[DFT-LDA] manganese(II) telluride (MnTe) (F-43m, cubic): cell volume V = 239.2 Å³, number of formula units Z = 4
[PBE+D3] gillespite (BaFeSi4O10) (remark: D3 may have made this false): unit cell volume = 926.1 Å³, number of atoms in the cell = 64
[DFT (r2SCAN)] Al3 Ga1 O6 (R-3, rhombohedral): volume of the unit cell (hexagonal axes) = 526.8 Å³, number of formula units Z = 6
[SevenNet-l3i5 (machine-learned potential)] Al1 As4 Ga5 P2 (C2/m, monoclinic): unit-cell volume = 446.8 Å³, number of formula units Z = 2
[PET-OMat-S (machine-learned potential)] fluorite-type stannic oxide (Fm-3m, cubic): unit cell volume (12 atoms) = 136.5 Å³
[DFT (PBEsol)] Ba1 H4 Pt1 (Immm, orthorhombic): unit-cell volume (Z = 2) = 163.0 Å³
[DFT (r2SCAN)] Cd1 Hf1 N2 (I41/amd, tetragonal): cell volume = 203.0 Å³, number of formula units Z = 4
[DFT (r2SCAN)] elemental silver (Ag) (Im-3m, cubic): unit-cell volume = 34.89 Å³, number of atoms in the cell = 2
[DFT (PBEsol)] Al7 As6 Ga1 Sb2 (Pmm2, orthorhombic): unit cell volume (16 atoms) = 391.2 Å³, volume per atom = 24.45 Å³
[DFT (r2SCAN)] ZrCo2 (Fd-3m): unit cell volume = 321.6 Å³, number of formula units Z = 8
[DFT (r2SCAN)] Au6 Co3 Mn11 (P4mm, tetragonal): unit-cell volume = 295.4 Å³, number of atoms in the cell = 20
[DFT (PBEsol)] Ag1 Co4 Sn5 (P4/mmm, tetragonal): cell volume V = 163.3 Å³, number of atoms in the cell = 10
[DFT (PBE)] ErTlSeTe (R3m): unit cell volume (hexagonal axes, 12 atoms) = 385.0 Å³, volume per atom = 32.08 Å³
[HISS+SOC] Al2 Ga1 In1 P1 Sb3 (Amm2, orthorhombic): cell volume V (16 atoms) = 444.8 Å³, volume per atom = 27.80 Å³
[AM05] Cd1 Pd2 Sc1 (Fm-3m, cubic): volume of the unit cell (16 atoms) = 269.3 Å³
[DFT (PBEsol)] Cl1 Cs1 I5 Nb1 (P1, triclinic): volume of the conventional unit cell (Z = 1) = 310.1 Å³